DFT results

[DFT (r2SCAN)] lanthanum selenate (La2(SeO4)3) [C2/c, no. 15]: cell volume V = 1105 Å³, number of formula units Z = 4
[SevenNet-l3i5 (machine-learned potential)] TaWMoAsP2 [Cm, no. 8]: volume of the unit cell (Z = 4) = 377.6 Å³, volume per atom = 15.73 Å³
[DFT (LDA)] NbAl [Fd-3m, no. 227]: unit cell volume (Z = 8) = 255.7 Å³
[DFT (r2SCAN)] Pr3Pt4 [R-3, no. 148]: conventional cell volume (hexagonal axes, 42 atoms) = 958.4 Å³, volume per atom = 22.82 Å³
[r2SCAN+rVV10] Co2ZnGa4Si [P2, no. 3]: cell volume (16 atoms) = 233.3 Å³, volume per atom = 14.58 Å³
[PET-OMAD-S+D3(BJ) (machine-learned potential)] BaSrCa2S4 [Cmmm, no. 65]: unit cell volume (16 atoms) = 402.4 Å³
[DFT (r2SCAN)] Ba3LaC4 [I4/mmm]: unit-cell volume = 374.8 Å³, number of atoms in the cell = 16
[DFT (r2SCAN)] K2PdSe2 [Immm, no. 71]: cell volume V (Z = 2) = 271.1 Å³, volume per atom = 27.11 Å³
[r2SCAN+U] NiSc2O4 [P4122, no. 91]: unit cell volume = 327.6 Å³, number of formula units Z = 4
[DFT (LDA)] Ag2HfWO6 [R-3, no. 148]: unit-cell volume (hexagonal axes) = 352.8 Å³, number of atoms in the cell = 30, volume per atom = 11.76 Å³
[DFT (r2SCAN)] Sc3PbN [Pm-3m]: volume of the conventional unit cell (5 atoms) = 89.40 Å³
[r2SCAN+U] La2NiAlO6 [C2/m, no. 12]: volume of the unit cell = 224.4 Å³, number of atoms in the cell = 20
[PET-OMAD-S (machine-learned potential)] Pb2ZrSnO6 [Amm2]: unit cell volume = 282.2 Å³, number of atoms in the cell = 20
[MACE-MPA-0 (machine-learned potential)] AgAlGeS4 [I-4, no. 82]: volume of the conventional unit cell (Z = 2) = 317.7 Å³
[PET-OMat-S (machine-learned potential)] Zr4Ti4CuAg3 [I4mm, no. 107]: unit cell volume = 454.2 Å³, number of formula units Z = 2
[hybrid DFT (HSE06)] triclinic La2W2O9: volume of the unit cell (Z = 2) = 352.6 Å³